Q: What does DFT-r2SCAN give for Y$_{2}$CoGa$_{3}$ [Cm]?
A: The total magnetic moment is 0.00 μB/formula unit.

Task: estimate the DFT-r2SCAN result for Hf$_{2}$VPt [Fm$\bar{3}$m] (remark: another spin order may be lower).
Answer: total magnetic moment 1.39 μB/formula unit

Q: What does DFT-PBEsol give for ZnCuHf2O6 [R3] (remark: another spin order may be lower)?
A: The total magnetic moment is 1.0 μB/formula unit.

Q: What does DFT-r2SCAN give for CeRhSiH [P4/nmm]?
A: The total magnetic moment is 0.00 μB/formula unit.

Task: estimate the DFT-r2SCAN result for CsY4BiTe4 [R-3m].
Answer: total magnetic moment 0.00 μB/formula unit

Q: What does DFT-r2SCAN give for Co$_{3}$Be$_{2}$P [P2$_{1}$2$_{1}$2$_{1}$]?
A: The total magnetic moment is 2.15 μB/formula unit.

Q: What does r2SCAN+rVV10 give for C14H12CuN2O10 [P-1]?
A: The total magnetic moment is 1.00 μB/formula unit.

Task: estimate the r2SCAN+U+rVV10 result for HfV2O7 [R-3].
Answer: total magnetic moment 0.00 μB/formula unit

Task: estimate the MS2 result for HfMoTi$_{2}$O$_{8}$ [Cmm2] (remark: another spin order may be lower).
Answer: total magnetic moment 2.00 μB/formula unit

Q: What does DFT-r2SCAN give for YMgCo [Cmcm]?
A: The total magnetic moment is 0.00 μB/formula unit.

Q: What does r2SCAN+rVV10 give for phosphoryl bromide [Pnma]?
A: The total magnetic moment is 0.00 μB/formula unit.

Task: estimate the DFT-r2SCAN result for Ni$_{2}$BiAsO$_{6}$ [Cmcm].
Answer: total magnetic moment 0.00 μB/formula unit

Q: What does DFT-r2SCAN give for RaSrSnO$_{4}$ [C2/m]?
A: The total magnetic moment is 0.00 μB/formula unit.

Task: estimate the DFT-r2SCAN result for K$_{2}$SrWO$_{5}$ [C2].
Answer: total magnetic moment 0.00 μB/formula unit

Q: What does DFT-r2SCAN give for Sr$_{2}$InTaO$_{6}$ [P2$_{1}$/c]?
A: The total magnetic moment is 0.00 μB/formula unit.

Task: estimate the DFT-r2SCAN result for NiAu2 [C2/m] (remark: another spin order may be lower).
Answer: total magnetic moment 0.62 μB/formula unit

Task: estimate the r2SCAN+U result for Zn$_{2}$CoF$_{6}$ [R$\bar{3}$m] (remark: the magnetic order is undecided).
Answer: total magnetic moment 3.00 μB/formula unit

Q: What does r2SCAN+rVV10 give for Na$_{2}$Li$_{4}$VSbS$_{8}$ [P$\bar{4}$m2]?
A: The total magnetic moment is 0.00 μB/formula unit.

Q: What does DFT-r2SCAN give for Sr3Ru2O7 [Ccce]?
A: The total magnetic moment is 4.00 μB/formula unit.

Task: estimate the DFT-r2SCAN result for CeCuAl [P$\bar{6}$2m].
Answer: total magnetic moment 1.06 μB/formula unit

Q: What does DFT-r2SCAN give for Sr$_{2}$RuNbO$_{6}$ [P2$_{1}$/c]?
A: The total magnetic moment is 1.0 μB/formula unit.

Task: estimate the DFT-r2SCAN result for SrFe$_{2}$F$_{8}$ [I422].
Answer: total magnetic moment 0.00 μB/formula unit

Q: What does DFT-r2SCAN give for KGd4H3Br8 [Pm]?
A: The total magnetic moment is 0.00 μB/formula unit.

Q: What does AM05 give for MgVN$_{2}$ [P6$_{3}$/mmc] (remark: other calculations of this phase find no net moment)?
A: The total magnetic moment is 0.56 μB/formula unit.